Calculated properties

| formula | symmetry | theory | result |
|---|---|---|---|
| tetragonal Al3 Mo1 | P4/mmm, No. 123 | PET-OMat-S (machine-learned potential) | cell volume (4 atoms) 63.90 Å³ |
| FeCo4Al5 | P4/mmm | EAM (force field) | cell volume (Z = 1) 131.1 Å³ |
| tetragonal Al2 Mn1 Rh1 | P4/mmm, No. 123 | r2SCAN | cell volume 53.64 Å³; number of atoms in the cell 4 |
| orthorhombic Bi2 Mg2 Pd1 | Ibam, No. 72 | r2SCAN | cell volume (20 atoms) 483.2 Å³ |
| tetragonal Lu1 N2 Zr1 | P4/nmm, No. 129 | r2SCAN | cell volume 201.6 Å³; number of atoms in the cell 16 |
| cubic Au1 In2 | Fm-3m, No. 225 | r²SCAN-L | cell volume (12 atoms) 295.1 Å³ |
| hexagonal Mo4 S7 Se1 | P6<sub>3</sub>mc, No. 186 | r2SCAN | cell volume 465.1 Å³; number of formula units Z 2; volume per atom 19.38 Å³ |
| Yb<sub>2</sub>CdS<sub>4</sub> thiospinel | - | HSE06+D3 | cell volume (Z = 8) 1322 Å³ |
| orthorhombic Au1 Hf1 Ir1 Pt1 | Pmmm, No. 47 | r2SCAN | cell volume (4 atoms) 65.21 Å³ |
| rhombohedral Na1 Rh1 Te2 | R-3m, No. 166 | r²SCAN+D3(BJ)-ATM | cell volume (hexagonal axes) 298.3 Å³; number of atoms in the cell 12 |
| triclinic Cs1 S3 Se1 | P1, No. 1 | r²SCAN+rVV10 | cell volume (Z = 2) 317.1 Å³ |
| hexagonal Ge1 Ni1 Pd1 | P-62m, No. 189 | r2SCAN | cell volume 120.3 Å³; number of atoms in the cell 9 |
| La4SbSe2S | Fmmm | r2SCAN | cell volume (Z = 8) 1885 Å³ |
| Au3Ag4Cu2Sn3 | P3m1 | r²SCAN+D3(BJ) | cell volume (12 atoms) 217.8 Å³ |
| tetragonal Hg4 S1 Se2 Te1 | P4/mmm, No. 123 | revTPSS | cell volume 193.3 Å³; number of atoms in the cell 8 |
| monoclinic La3 O6 Y1 | Cm, No. 8 | r2SCAN | cell volume (Z = 2) 314.4 Å³ |
| cubic Cd1 F6 Rb2 | Fm-3m, No. 225 | r2SCAN | cell volume 631.9 Å³; number of atoms in the cell 36 |
| tetragonal Cr7 Nb1 | I4/mmm, No. 139 | r²SCAN+rVV10 | cell volume 193.4 Å³; number of atoms in the cell 16 |
| monoclinic Eu1 F7 Sn1 | P2<sub>1</sub>, No. 4 | r2SCAN | cell volume 279.7 Å³; number of atoms in the cell 18; volume per atom 15.54 Å³ |
| monoclinic Mo1 S4 Se2 Sn2 | C2/m, No. 12 | r²SCAN+rVV10 | cell volume 413.1 Å³; number of formula units Z 2 |
| Sr(OH)2 | Pnma | r²SCAN+rVV10 | cell volume (Z = 4) 227.8 Å³ |
| trigonal Hg1 Sb2 | P-3m1, No. 164 | mBEEF | cell volume 84.59 Å³; number of formula units Z 1 |
| Ge7C | P-43m | LDA | cell volume (8 atoms) 154.1 Å³; volume per atom 19.27 Å³ |
| orthorhombic lanthanum gallate | Imma, No. 74 | PBEsol | cell volume (Z = 4) 234.1 Å³ |